Calculated properties

DFT-r2SCAN run on Cu2HgSiSe2S2 in No. 42, calculated at 300 K finished: frequency below which phonons contribute 50% of κL = 29 cm-1, frequency below which phonons contribute 90% of κL = 90 cm-1
DFT-r2SCAN run on TaV3Ru6 in P21/m finished: DOS(EF) = 0.54 per eV per atom
DFT-HSE06 run on Y2ScAg3 in No. 123 finished: cell volume per atom = 22.9 A^3/atom
r2SCAN+rVV10 run on Bi2Se2S in No. 166, neutral vacancy on the S sublattice, S-rich limit finished: E_f = 2.21 eV
DFT-r2SCAN run on MgTa2O6 in No. 150 finished: εs = 34.1; vs measured: MgTa2O6 (P42/mnm): static permittivity = 28 (ceramic, 298 K)
DFT-r2SCAN run on 1T-ZrTe2, Zr 3d core-level photoemission, reference: zirconium, in space group 194 finished: EB referred to the Fermi level = 180.12 eV, XPS chemical shift = 1.32 eV, core-level shift excluding final-state screening = 1.29 eV, core-hole screening contribution to the binding energy shift = 0.03 eV
PBEsol+U run on CaCoRuO6 in No. 149 (remark: without LO-TO splitting) finished: highest optical phonon frequency at Γ = 705 cm-1
r2SCAN with spin–orbit coupling run on CsBi(SO4)2 in No. 148 finished: SOC-induced valence-band spin splitting = 0.00 meV, α (VB spin splitting) = 0.00 eV Å, conduction-band spin-orbit splitting ΔSO = 2.06 eV, energy separation of the spin-split conduction bands = 0.00 meV, SOC-induced spin-splitting parameter α (conduction band) = 0.00 eV Å
r2SCAN+rVV10 run on AgAlGeTe4 in No. 82, calculated at 600 K finished: third-order anharmonic force in classically sampled thermal configurations as a percent of the harmonic force = 28, percent 4-phonon contribution to τ⁻¹ of heat-carrying phonons = 21, percentage of lattice thermal conductivity from wave-like tunnelling = 7
DFT-r2SCAN run on γ-Ge3N4 in Fd-3m, at 300 K finished: median phonon mean free path for heat conduction = 270 nm, v_median of heat-carrying phonons = 5.3 km s⁻¹, median lifetime of heat-carrying phonons = 45 ps
DFT-HSE06 run on Cu3AsS4 in Pmn21 finished: highest principal lattice thermal conductivity at 300 K from the Peierls–Boltzmann equation with the HSE06 hybrid functional = 4.35 W m-1 K-1
DFT-r2SCAN run on Ge2SbO6 in C2/c finished: stiffness matrix element C44 = 11.9 GPa, stiffness matrix element C55 = 32.3 GPa, stiffness matrix element C66 = 51.5 GPa, stiffness matrix element C15 = 2.2 GPa, stiffness matrix element C25 = 4.6 GPa, stiffness matrix element C35 = 6.5 GPa
DFT-PBEsol run on Cd3Sn2Se2Te3 in No. 12, with the lattice vectors of Pb3Sn2Se2Te3 finished: average distance from each atom to its closest neighbor = 2.829 Å, mean Cd-site bond distance (CN = 6) = 3.063 Å
r2SCAN with HSE06 band edges run on ScAlCO in No. 186, C on the O site (remark: further charges may be stable) finished: number of unpaired electrons in the 0 charge state = 2, number of unpaired electrons in the -1 charge state = 1, number of unpaired electrons in the -2 charge state = 0.00
DFT-r2SCAN run on CoNiBe2 in P4/mmm finished: r2SCAN resistivity of a square wire of width 8 nm at 300 K, including any spin-orbit correction = 16.5 uOhm cm, r2SCAN Drude scattering time τ of electrons at 300 K, including any SOC correction = 24.6 fs, ρph(77 K) from Ziman's formula (r2SCAN, with any SOC correction) = 0.53 uOhm cm, plasma frequency ωp (r²SCAN, with any spin-orbit correction) = 5.53 eV, (1/ρ)(dρ/dT) of the phonon-limited resistivity at 300 K in r2SCAN with any SOC correction = 0.427 % per K, r2SCAN electrical resistivity anisotropy ratio (max/min, including any SOC correction) = 1.20
r2SCAN with HSE06 band edges run on ordered Hg0.5Zn0.5S in No. 31, Li atom occupying a Hg lattice site, optimal growth conditions for forming the defect finished: defect formation energy of the +1 charge state for EF at the valence band edge = 1.22 eV, defect formation energy of the 0 charge state for EF at the valence band edge = 0.71 eV, defect formation energy of the -1 charge state for EF at the valence band edge = 0.74 eV